formula  functional  remark  vibrational entropy at 300 K [k_B per atom]  energy of zero-point motion [meV per atom]
a-As23Ge27S19Se31  r²SCAN+rVV10  a learned potential made the glass  4.43  31.9
a-In0.7Ga0.3O1.5  r²SCAN+rVV10  a learned potential made the glass  2.61  63.1
Co34Fe54Ta12 amorphous alloy  r²SCAN  a learned potential made the glass  3.70  35.3
amorphous Sb60Se40  r²SCAN+rVV10  a learned potential made the glass  5.56  20.2
a-B24C61N15 (3.048 g/cc)  r²SCAN+rVV10  a learned potential made the glass; the glass is under strong stress  0.542  160
a-Si0.37Ta0.34Hf0.29O2.17  r²SCAN+rVV10  a learned potential made the glass  2.23  82.1
a-Ag23Sb23Se27Te27  r²SCAN+rVV10  a learned potential made the glass  5.86  18.5
amorphous As31Ge25Se44  r²SCAN+rVV10  a learned potential made the glass  4.70  28.4
amorphous Hf55Lu34Al11 oxide  r²SCAN+rVV10  a learned potential made the glass  2.53  66.5
a-Ge26Si23Te51  r²SCAN+rVV10  a learned potential made the glass  4.90  29.2
B14Fe76Nb10 amorphous alloy  r²SCAN  a learned potential made the glass  3.24  44.1
a-As42Sb6Se52  r²SCAN+rVV10  a learned potential made the glass  5.06  25.7
amorphous Ge14Se50Te36  r²SCAN+rVV10  a learned potential made the glass  5.45  23.1
B23Co72Ta5 amorphous alloy  r²SCAN  a learned potential made the glass  2.98  50.3
a-Hf0.53Ti0.47O2  r²SCAN+rVV10  a learned potential made the glass  2.24  71.5
a-AlBOxNy (Al:B = 52:48, O:N = 76:24)  r²SCAN+rVV10  a learned potential made the glass  1.41  112